Q: What does DFT-r2SCAN give for B2 ScRu in Pm-3m?
A: The conventional cell volume (Z = 1) is 32.75 Å³ and the volume per atom is 16.37 Å³.

Q: What does DFT-r2SCAN give for rhombohedral ordered Na1.75Li0.25O in R3m?
A: The volume of the conventional unit cell (hexagonal axes, 36 atoms) is 480.2 Å³.

Q: What does rev-vdW-DF2 give for rhombohedral PSeCl in R3m?
A: The cell volume V (hexagonal axes) is 200.4 Å³ and the number of atoms in the cell is 9.

Q: What does DFT-HSE06 give for trigonal PtAu in P-3m1?
A: The cell volume is 65.23 Å³, the number of atoms in the cell is 4 and the volume per atom is 16.31 Å³.

Q: What does r²SCAN+rVV10 give for trigonal Ni2MoSe5 in P312?
A: The unit cell volume (Z = 4) is 613.1 Å³.

Q: What does DFT-r2SCAN give for tetragonal Cs2NiH4 in I4/mmm?
A: The cell volume V is 323.4 Å³ and the number of formula units Z is 2.

Q: What does DFT-r2SCAN give for monoclinic CdHgIn8Sb8Se2 in Cm?
A: The volume of the unit cell is 1369 Å³ and the number of formula units Z is 2.

Task: estimate the DFT-PBE result for monoclinic LuYTa2O8 in C2.
Answer: volume of the conventional unit cell 296.6 Å³ and number of formula units Z 2

Q: What does DFT-PBE give for MnSiCO in Cm?
A: The conventional cell volume (8 atoms) is 90.48 Å³.

Task: estimate the PET-MAD-S 1.6 (machine-learned potential) result for trigonal InAl3N4 in P3m1.
Answer: volume of the unit cell 93.18 Å³, number of formula units Z 1 and volume per atom 11.65 Å³

Task: estimate the DFT-PBEsol result for fcc silver.
Answer: unit-cell volume (4 atoms) 66.58 Å³

Q: What does DFT-PBEsol give for rhombohedral Lu2CTe in R-3m?
A: The unit cell volume (hexagonal axes, 12 atoms) is 238.2 Å³.

Q: What does SevenNet-0 (machine-learned potential) give for trigonal TlCdCrCl6 in P312?
A: The cell volume V is 265.3 Å³, the number of formula units Z is 1 and the volume per atom is 29.48 Å³.

Task: estimate the DFT-r2SCAN result for cubic ScZrAgGa in F-43m.
Answer: volume of the unit cell 311.7 Å³ and number of formula units Z 4

Q: What does SevenNet-l3i5 (machine-learned potential) give for ScAl3O6 in P-6m2?
A: The volume of the conventional unit cell is 104.1 Å³, the number of atoms in the cell is 10 and the volume per atom is 10.41 Å³.

Task: estimate the DFT-r2SCAN result for Mn2HgCd in P4/mmm.
Answer: volume of the conventional unit cell 72.56 Å³ and number of atoms in the cell 4